Calculations on Sn2Ba3O5S2 in I4/mmm with DFT-r2SCAN yield a unit cell volume of 433.2 Å³, a number of formula units Z of 2 and a volume per atom of 18.05 Å³.
Calculations on titanium monotelluride (TiTe) in P6_3/mmc with r²SCAN+rVV10 yield a unit cell volume (Z = 2) of 90.72 Å³ and a volume per atom of 22.68 Å³.
Calculations on Pb2SrTe3 in C2/m with DFT-r2SCAN yield a unit cell volume of 432.0 Å³ and a number of atoms in the cell of 12.
Calculations on InMgAgBr6 in R3 with optB86b-vdW yield a unit cell volume (hexagonal axes) of 757.1 Å³, a number of formula units Z of 3 and a volume per atom of 28.04 Å³.
Calculations on ZnInO5P in Pnnm with r²SCAN+rVV10 yield a unit cell volume of 423.7 Å³, a number of atoms in the cell of 32 and a volume per atom of 13.24 Å³.
Calculations on In3AlP2Sb2 in P3m1 with PET-OMAD-S (machine-learned potential) yield a unit cell volume (8 atoms) of 226.2 Å³.
With DFT-r2SCAN, we obtain for La2Mo2O9 in P1 a unit cell volume (Z = 2) of 371.3 Å³ and a volume per atom of 14.28 Å³.
With DFT-PBE, we obtain for Hf3Lu2O9 in Cm a unit cell volume (28 atoms) of 348.6 Å³.
With rVV10, we obtain for Pt2ZrS6 in C2/m a unit cell volume (18 atoms) of 370.4 Å³.
Calculations on CuAuSb in P4/nmm with DFT-PBEsol yield a unit cell volume (6 atoms) of 110.2 Å³.
Calculations on antiperovskite Ni2Fe2N in P4/mmm with DFT-r2SCAN yield a unit cell volume of 52.55 Å³ and a number of formula units Z of 1.
With r²SCAN+rVV10, we obtain for NaScS2 in R-3m a unit cell volume (hexagonal axes, Z = 3) of 238.0 Å³.
Calculations on MnCs4SbCl12 in P4/mmm with r²SCAN+U+rVV10 yield a unit cell volume of 534.1 Å³ and a number of atoms in the cell of 18.
Calculations on Mn2Fe5Al in P4/mmm with DFT-r2SCAN yield a unit cell volume of 97.44 Å³ and a number of atoms in the cell of 8.
With MACE-MPA-0 (machine-learned potential), we obtain for CaAu2AgZn2 in P-3m1 a unit cell volume (Z = 1) of 118.9 Å³.
With DFT-r2SCAN, we obtain for antimony tetroxide (SbO2) in I4_1/amd a unit cell volume (12 atoms) of 183.8 Å³.